Simulation summary

Within r2SCAN + SOC, C14H24N2O16S2 (space group P-1) is found to have a hole-band spin splitting of 0.00 meV, a coefficient α of the SOC-induced valence-band spin splitting of 0.00 eV Å, a conduction-band spin splitting Δ_c of 0.00 meV and a coefficient α of the linear-in-k spin splitting in the conduction band of 0.00 eV Å.

Sr2VN3 (space group C2/c) was studied in r2SCAN + SOC, where its hole-band spin splitting equals 0.00 meV, its coefficient α of the SOC-induced valence-band spin splitting equals 0.00 eV Å, its conduction-band spin splitting Δ_c equals 0.00 meV and its coefficient α of the linear-in-k spin splitting in the conduction band equals 0.00 eV Å.

Ba3CdNb2O9 (space group P-3m1) was studied in r2SCAN + SOC, where its hole-band spin splitting equals 0.00 meV, its coefficient α of the SOC-induced valence-band spin splitting equals 0.00 eV Å, its conduction-band spin splitting Δ_c equals 0.00 meV and its coefficient α of the linear-in-k spin splitting in the conduction band equals 0.00 eV Å.

Within r2SCAN + SOC, β-AlBO4Pb is found to have a hole-band spin splitting of 0.00 meV, a coefficient α of the SOC-induced valence-band spin splitting of 0.00 eV Å, a conduction-band spin splitting Δ_c of 0.00 meV and a coefficient α of the linear-in-k spin splitting in the conduction band of 0.00 eV Å.

Within r2SCAN + SOC, C16H23N3O5 (space group P1) is found to have a hole-band spin splitting of 0.00 meV and a conduction-band spin splitting Δ_c of 0.00 meV.

B2Ca2O5 (space group P-1) was studied in r2SCAN + SOC, where its hole-band spin splitting equals 0.00 meV, its coefficient α of the SOC-induced valence-band spin splitting equals 0.00 eV Å, its conduction-band spin splitting Δ_c equals 0.00 meV and its coefficient α of the linear-in-k spin splitting in the conduction band equals 0.00 eV Å.

Tl4V2O7 (space group P-3m1) was studied in r2SCAN + SOC, where its hole-band spin splitting equals 0.00 meV, its coefficient α of the SOC-induced valence-band spin splitting equals 0.00 eV Å, its conduction-band spin splitting Δ_c equals 0.00 meV and its coefficient α of the linear-in-k spin splitting in the conduction band equals 0.00 eV Å.

Within r2SCAN + SOC, HLaOSe (space group P21/m) is found to have a hole-band spin splitting of 0.00 meV, a coefficient α of the SOC-induced valence-band spin splitting of 0.00 eV Å, a conduction-band spin splitting Δ_c of 0.00 meV and a coefficient α of the linear-in-k spin splitting in the conduction band of 0.00 eV Å.

C8HKN4O2 (space group P21/c) was studied in r2SCAN + SOC, where its hole-band spin splitting equals 0.00 meV, its coefficient α of the SOC-induced valence-band spin splitting equals 0.00 eV Å, its conduction-band spin splitting Δ_c equals 0.00 meV and its coefficient α of the linear-in-k spin splitting in the conduction band equals 0.00 eV Å.